| Crystal | Symmetry | Functional | Result |
|---|---|---|---|
| tetragonal Sc2Bi | I4/mmm, no. 139 | DFT-PBE | unit cell volume (Z = 4) 298.4 Å³ |
| monoclinic PbCoF6 | C2/m, no. 12 | r²SCAN+U | unit cell volume (Z = 2) 244.0 Å³; volume per atom 15.25 Å³ |
| D8m Cr5Si3 | - | DFT-PBEsol | unit-cell volume 365.8 Å³; number of atoms in the cell 32 |
| tetragonal BaAgO2 | P4/mmm, no. 123 | DFT-PBEsol | unit cell volume (Z = 1) 65.12 Å³ |